First-principles data

CrHg3 in I4/mmm
functional: PBEsol
remark: not the ground state
Young's modulus (Hill average): 21.50 GPa
highest zone-centre vibration of the computed cell: 126.4 cm⁻¹
Poisson's ratio (Hill average): 0.449
longitudinal speed of sound in a polycrystal: 2.430 km/s
transverse speed of sound in a polycrystal: 0.739 km/s
elastic Debye temperature: 92.40 K